CaCeAs2 (R-3m) by r²SCAN -> magnetic moment 0.00 μB per formula unit
Ti2Mn2Pt2AlGe (P-4m2) by GGA-PBEsol (remark: another spin order may be lower) -> magnetic moment per formula unit 0.75 μB
CeIr3B (Pm-3m) by GGA-PBE -> magnetic moment per formula unit 0.17 μB
vacancy-ordered double perovskite Cs2TeI6 by GGA-PBE -> total magnetic moment per formula unit 0.00 μB
CaYSi2 (Amm2) by r²SCAN -> magnetic moment 0.00 μB/formula unit
SrSnN2 (I-42d) by HSE06 -> net moment per formula unit 0.00 μB
Lu(SeO3)F (P21/m) by HSE06 -> magnetic moment 0.00 μB/formula unit
ErPdSb (P63mc) by r²SCAN+rVV10 (remark: 4f moments left out) -> magnetic moment 0.00 μB/formula unit
Cs7Li4TlTa4O16 (P1) by r²SCANh -> total magnetic moment per formula unit 0.00 μB
ScTaN2 (P63/mmc) by GGA-PBE -> magnetic moment per formula unit 0.00 μB
CrAsS3 (Pnma) by r²SCAN+rVV10 -> total magnetic moment per formula unit 0.00 μB
AgGaTe2 (P-4m2) by r²SCAN+rVV10 -> total magnetic moment 0.00 μB per formula unit
VWO4 (I41md) by r²SCAN+U -> magnetic moment per formula unit 3.0 μB
Zn2SnSiSb4 (I-4) by r²SCAN -> net magnetic moment 0.00 μB/formula unit
Sr(N3)2 (Fddd) by r²SCAN -> magnetic moment 0.00 μB per formula unit
Mo2GeSiAs2 (Cm) by r²SCAN -> net moment per formula unit 0.00 μB
Sc3CoAg2 (P4/mmm) by PBEsol+SOC -> magnetic moment 0.40 μB per formula unit
Pu3B2N4 (Immm) by r²SCAN -> net moment per formula unit 0.00 μB
Co2FeGa (P4/mmm) by TM (remark: other calculations of this phase find no net moment) -> magnetic moment 4.96 μB per formula unit
SrLaNi2N2 (P-4m2) by TPSS -> net magnetic moment 0.58 μB/formula unit
Ni2ZrGe (P21/c) by r²SCAN -> magnetic moment 0.00 μB per formula unit
CaHg2Sb (Cmcm) by r²SCAN+rVV10 -> magnetic moment per formula unit 0.00 μB
β-ErH2 (Fm-3m) by r²SCAN (remark: other calculations of this phase find no net moment) -> net magnetic moment 2.59 μB/formula unit
Tl2ZrO3 (Pnma) by r²SCAN -> magnetic moment per formula unit 0.00 μB